1. monoclinic Zr₂TaC₂ (No. 15): r²SCAN (remark: with spin-orbit coupling) decomposition energy (negative if stable) 53 meV per atom
2. titanium aluminum carbide 312 MAX phase, O_C, on 1 of 16 sublattice sites: LDA (remark: doubtful: it includes the strain energy of another functional's geometry) substitutional energy -4.5 eV